Within r2SCAN meta-GGA, monoclinic La2PtSn2 [C2/m] is found to have a number of 5d electrons per lanthanum atom in filled states of 2.1, an occupied La 5d band center relative to the Fermi level of -2.22 eV, a number of 4f electrons per lanthanum atom in filled states of 0.2, an occupied La 4f band center relative to the Fermi level of -1.71 eV, a number of 5d electrons per platinum atom in filled states of 9.0 and an occupied Pt 5d band center relative to the Fermi level of -3.38 eV.
alpha-HC(NH2)2SnI3 [Amm2] was studied in r2SCAN meta-GGA, where its number of 2p electrons per nitrogen atom in filled states equals 3.7, its occupied N 2p band center relative to the valence band maximum equals -7.85 eV, its number of 1s electrons per hydrogen atom in filled states equals 0.4, its occupied H 1s band center relative to the valence band maximum equals -9.16 eV, its number of 5p electrons per iodine atom in filled states equals 5.4 and its occupied I 5p band center relative to the valence band maximum equals -2.40 eV.
Y3Ag2Zn9 [Immm] was studied in r2SCAN meta-GGA, where its number of 4d electrons per yttrium atom in filled states equals 2.7, its occupied Y 4d band center relative to the Fermi level equals -2.10 eV, its number of 4d electrons per silver atom in filled states equals 9.8, its occupied Ag 4d band center relative to the Fermi level equals -5.21 eV, its number of 3d electrons per zinc atom in filled states equals 10 and its occupied Zn 3d band center relative to the Fermi level equals -7.48 eV.
Within r2SCAN meta-GGA, orthorhombic Sr2Cu3Ge5 [Ibam] is found to have a number of 3d electrons per copper atom in filled states of 9.7, an occupied Cu 3d band center relative to the Fermi level of -3.43 eV, a number of 4s electrons per germanium atom in filled states of 1.6, an occupied Ge 4s band center relative to the Fermi level of -8.54 eV, a number of 4p electrons per germanium atom in filled states of 3.2 and an occupied Ge 4p band center relative to the Fermi level of -3.20 eV.
monoclinic KMgScTe3 [P21/m] was studied in r²SCAN+rVV10, where its number of 3p electrons per potassium atom in filled states equals 6.0, its occupied K 3p band center relative to the valence band maximum equals -14.03 eV, its number of 3d electrons per scandium atom in filled states equals 1.6, its occupied Sc 3d band center relative to the valence band maximum equals -1.88 eV, its number of 5s electrons per tellurium atom in filled states equals 1.8 and its occupied Te 5s band center relative to the valence band maximum equals -10.42 eV.
Fe2RuGe [F-43m] was studied in r2SCAN meta-GGA, where its number of 3d electrons per iron atom in filled states equals 6.8, its occupied Fe 3d band center relative to the Fermi level equals -2.70 eV, its number of 4d electrons per ruthenium atom in filled states equals 7.6, its occupied Ru 4d band center relative to the Fermi level equals -2.90 eV, its number of 4s electrons per germanium atom in filled states equals 1.4 and its occupied Ge 4s band center relative to the Fermi level equals -10.19 eV.
Within r2SCAN meta-GGA, tetragonal LaV4Fe8 [I4/mmm] is found to have a number of 3d electrons per iron atom in filled states of 6.7 and an occupied Fe 3d band center relative to the Fermi level of -2.66 eV.
orthorhombic FrRb2As [Cmcm] was studied in r²SCAN+rVV10, where its number of 4p electrons per rubidium atom in filled states equals 6.0, its occupied Rb 4p band center relative to the Fermi level equals -12.49 eV, its number of 4s electrons per arsenic atom in filled states equals 1.8, its occupied As 4s band center relative to the Fermi level equals -8.62 eV, its number of 4p electrons per arsenic atom in filled states equals 4.7 and its occupied As 4p band center relative to the Fermi level equals -0.49 eV.
Within r²SCAN+rVV10, orthorhombic C7H9N [Fdd2] is found to have a number of 2p electrons per carbon atom in filled states of 2.9, an occupied C 2p band center relative to the valence band maximum of -4.30 eV, a number of 1s electrons per hydrogen atom in filled states of 0.7, an occupied H 1s band center relative to the valence band maximum of -4.91 eV, a number of 2p electrons per nitrogen atom in filled states of 3.6 and an occupied N 2p band center relative to the valence band maximum of -2.85 eV.
Within r2SCAN meta-GGA, hexagonal Ti4AuSnC2 [P-6m2] is found to have a number of 5p electrons per tin atom in filled states of 2.9, a number of 2p electrons per carbon atom in filled states of 3.4 and an occupied C 2p band center relative to the Fermi level of -3.52 eV.
Cu2ZnIn2S5 [Cm] was studied in r2SCAN meta-GGA, where its number of 3d electrons per copper atom in filled states equals 9.8, its occupied Cu 3d band center relative to the valence band maximum equals -1.81 eV, its number of 3d electrons per zinc atom in filled states equals 10, its occupied Zn 3d band center relative to the valence band maximum equals -7.55 eV, its number of 5s electrons per indium atom in filled states equals 1.0 and its occupied In 5s band center relative to the valence band maximum equals -7.52 eV.
hexagonal Hf2Co3Al [P63/mmc] was studied in r2SCAN meta-GGA, where its number of 5d electrons per hafnium atom in filled states equals 3.1, its occupied Hf 5d band center relative to the Fermi level equals -2.60 eV, its number of 3d electrons per cobalt atom in filled states equals 7.9, its occupied Co 3d band center relative to the Fermi level equals -1.84 eV, its number of 3p electrons per aluminum atom in filled states equals 2.5 and its occupied Al 3p band center relative to the Fermi level equals -3.46 eV.
Within r2SCAN meta-GGA, Sc6C2Sb3 [I4/mmm] is found to have a number of 3d electrons per scandium atom in filled states of 1.8, a number of 2p electrons per carbon atom in filled states of 3.5, an occupied C 2p band center relative to the Fermi level of -2.54 eV, a number of 5s electrons per antimony atom in filled states of 1.6, an occupied Sb 5s band center relative to the Fermi level of -9.94 eV and a number of 5p electrons per antimony atom in filled states of 4.1.
orthorhombic ZnAlF5·2H2O [Imma] was studied in r2SCAN meta-GGA, where its number of 1s electrons per hydrogen atom in filled states equals 0.3, its occupied H 1s band center relative to the valence band maximum equals -6.27 eV, its number of 2p electrons per fluorine atom in filled states equals 5.7 and its occupied F 2p band center relative to the valence band maximum equals -2.82 eV.
rhombohedral LaSc2Zr [R3m] was studied in r2SCAN meta-GGA, where its number of 5d electrons per lanthanum atom in filled states equals 2.7, its occupied La 5d band center relative to the Fermi level equals -1.12 eV, its number of 4f electrons per lanthanum atom in filled states equals 0.1, its occupied La 4f band center relative to the Fermi level equals -0.58 eV, its number of 3d electrons per scandium atom in filled states equals 1.7 and its occupied Sc 3d band center relative to the Fermi level equals -0.89 eV.
monoclinic Sc2Zr4Ge3C3 [C2/c] was studied in r2SCAN meta-GGA, where its number of 2p electrons per carbon atom in filled states equals 3.3 and its occupied C 2p band center relative to the Fermi level equals -2.95 eV.
Cu5Zn2Ge [I4/mmm] was studied in r2SCAN meta-GGA, where its number of 3d electrons per copper atom in filled states equals 9.8, its occupied Cu 3d band center relative to the Fermi level equals -3.49 eV, its number of 3d electrons per zinc atom in filled states equals 10, its occupied Zn 3d band center relative to the Fermi level equals -7.92 eV, its number of 4s electrons per germanium atom in filled states equals 1.6 and its occupied Ge 4s band center relative to the Fermi level equals -9.16 eV.
monoclinic ScNb2C2 [C2/c] was studied in r2SCAN meta-GGA, where its number of 3d electrons per scandium atom in filled states equals 1.8, its occupied Sc 3d band center relative to the Fermi level equals -2.44 eV, its number of 4d electrons per niobium atom in filled states equals 4.0, its occupied Nb 4d band center relative to the Fermi level equals -2.95 eV, its number of 2p electrons per carbon atom in filled states equals 3.3 and its occupied C 2p band center relative to the Fermi level equals -3.66 eV.
tetragonal Y2Pd3ZnSi4 [P-4m2] was studied in r2SCAN meta-GGA, where its number of 3p electrons per silicon atom in filled states equals 3.1 and its occupied Si 3p band center relative to the Fermi level equals -3.64 eV.
alpha-Li5AlO4 was studied in r2SCAN meta-GGA, where its number of 3p electrons per aluminum atom in filled states equals 0.8, its occupied Al 3p band center relative to the valence band maximum equals -2.38 eV, its number of 2p electrons per oxygen atom in filled states equals 5.4 and its occupied O 2p band center relative to the valence band maximum equals -1.27 eV.
Ba2InMoO6 [R-3m] was studied in r²SCAN+U, where its number of 4d electrons per molybdenum atom in filled states equals 3.5, its occupied Mo 4d band center relative to the valence band maximum equals -5.05 eV, its number of 2p electrons per oxygen atom in filled states equals 5.0 and its occupied O 2p band center relative to the valence band maximum equals -3.61 eV.
triclinic CoAu2(CN)8·8H2O [P-1] was studied in r²SCAN+rVV10, where its number of 2p electrons per oxygen atom in filled states equals 5.0, its occupied O 2p band center relative to the valence band maximum equals -5.14 eV, its number of 2p electrons per nitrogen atom in filled states equals 3.6, its occupied N 2p band center relative to the valence band maximum equals -4.26 eV, its number of 1s electrons per hydrogen atom in filled states equals 0.4 and its occupied H 1s band center relative to the valence band maximum equals -8.23 eV.
NdRu3B2 [P6/mmm] was studied in r2SCAN meta-GGA, where its number of 5d electrons per neodymium atom in filled states equals 2.1, its occupied Nd 5d band center relative to the Fermi level equals -2.44 eV, its number of 4d electrons per ruthenium atom in filled states equals 7.2, its occupied Ru 4d band center relative to the Fermi level equals -2.50 eV, its number of 2p electrons per boron atom in filled states equals 2.3 and its occupied B 2p band center relative to the Fermi level equals -3.72 eV.
Within r2SCAN meta-GGA, hexagonal MnSn [P6/mmm] is found to have a number of 3d electrons per manganese atom in filled states of 5.7, an occupied Mn 3d band center relative to the Fermi level of -2.74 eV, a number of 5s electrons per tin atom in filled states of 1.5, an occupied Sn 5s band center relative to the Fermi level of -7.70 eV, a number of 5p electrons per tin atom in filled states of 2.9 and an occupied Sn 5p band center relative to the Fermi level of -3.13 eV.